Fe2CoMn3 in P2/m, at 4 GPa | PBEsol+DMFT | electronic heat capacity coefficient γ 37.200 mJ/(mol K²)
inverse spinel nickel ferrite (NiFe2O4) in Imma | r²SCAN+U, quasi-harmonic to first order, at constant pressure, with the electrons' part, if any | heat capacity at constant pressure at 300 K by r2SCAN+U 135.1 J/(mol K) [measured: NiFe2O4 (Fd-3m): heat capacity 34.81 cal/(mol K) (298 K)]
HfTiCAs in P-6m2 | r2SCAN | energy above hull 48 meV/atom | cohesive energy 6.41 eV/atom | states at Fermi level 0.63 per eV per atom | unenhanced Sommerfeld coefficient 5.92 mJ/(mol K²) | density 8.91 g/cm³ | formation energy with spin-orbit coupling -1.028 eV/atom
Ni3AuGa2 in P4/mmm | r2SCAN | energy above hull 60 meV/atom | cohesive energy 4.09 eV/atom | states at Fermi level 0.46 per eV per atom | unenhanced Sommerfeld coefficient 6.48 mJ/(mol K²) | density 11.28 g/cm³ | formation energy with spin-orbit coupling -0.254 eV/atom
CsCuSiS4 in I4/mcm, element: Cu | harmonic phonons in HSE06 (as a correction to r²SCAN's) | ratio of the lowest phonon gap's upper edge to its lower (1 if there is no gap) by HSE06 1.18 | zero-point energy by HSE06 42.8 meV per atom | vibrational entropy at 298 K by HSE06 237.3 J/(mol K) | harmonic heat capacity at 298 K by HSE06 151.9 J/(mol K) | mean frequency of Cu's vibrations by HSE06 203 cm⁻¹ | mean force constant of Cu by HSE06 221 N/m
DyOsB4 in Pbam | r2SCAN (remark: 4f levels left out) | energy above hull 0.0 meV/atom | states at Fermi level 0.13 per eV per atom | unenhanced Sommerfeld coefficient 1.92 mJ/(mol K²) | density 10.77 g/cm³ | formation energy with spin-orbit coupling -0.646 eV/atom
ScRu2GeP in I4mm | PBEsol+DMFT | electronic heat capacity coefficient γ 4.305 mJ/(mol K²)
Cu7Mn11O24 in P1 | r²SCAN+U | energy above hull 26 meV/atom | states at Fermi level 0.18 per eV per atom | unenhanced Sommerfeld coefficient 18.1 mJ/(mol K²) | density 5.44 g/cm³
Ti2Ge in I4/mmm | PBEsol+DMFT | electronic heat capacity coefficient γ 4.959 mJ/(mol K²)
Mn3OF5 in C2/m | r²SCAN+U | isochoric heat capacity (50 K) 32.4 J/(mol K) | isochoric heat capacity (100 K) 92.7 J/(mol K) | isochoric heat capacity (200 K) 163.8 J/(mol K) | isochoric heat capacity (298 K) 191.7 J/(mol K) | isochoric heat capacity (600 K) 215.1 J/(mol K) | isochoric heat capacity (1000 K) 221.4 J/(mol K)
La2Cu3Ga in Imm2 | r2SCAN | energy above hull 40 meV/atom | cohesive energy 4.04 eV/atom | states at Fermi level 0.76 per eV per atom | unenhanced Sommerfeld coefficient 10.74 mJ/(mol K²) | density 6.87 g/cm³
AgNi(SO4)2 in P-1 | r²SCAN+U | vibrational entropy (50 K) 25 J/(mol K) | vibrational entropy (100 K) 72 J/(mol K) | vibrational entropy (200 K) 158 J/(mol K) | vibrational entropy (298 K) 230 J/(mol K) | vibrational entropy (600 K) 391 J/(mol K) | vibrational entropy (1000 K) 530 J/(mol K)